DFT results

| Crystal | Symmetry | Functional | Remark | Result |
|---|---|---|---|---|
| Cu₂CoSe₃ | P3̄, no. 147 | r2SCAN+rVV10 | - | cell volume (Z = 11) 1150 Å³ |
| CuLi₂Sb | Fm3̄m, no. 225 | r²SCAN | - | cell volume 253.1 Å³; number of atoms in the cell 16 |
| MnPdAs | P-62m | GGA-PBE | - | cell volume 143.5 Å³; number of formula units Z 3 |
| CaZn | Cmcm | SevenNet-l3i5 (machine-learned potential) | - | cell volume (Z = 4) 214.8 Å³ |
| Pt₉Cu₃B₅ | P6̄2m, no. 189 | r²SCAN | - | cell volume (17 atoms) 209.1 Å³ |
| Cs3Ga3Sb2AsH3 | R3 | MS1 | - | cell volume (hexagonal axes) 994.8 Å³; number of formula units Z 3; volume per atom 27.63 Å³ |
| InBi₃ | Im3̄m, no. 229 | r²SCAN | - | cell volume (Z = 2) 261.3 Å³ |
| CrCo₃Tl₂Se₄ | P4̄m2, no. 115 | rev-vdW-DF2 | doubtful | cell volume (10 atoms) 202.3 Å³; volume per atom 20.23 Å³ |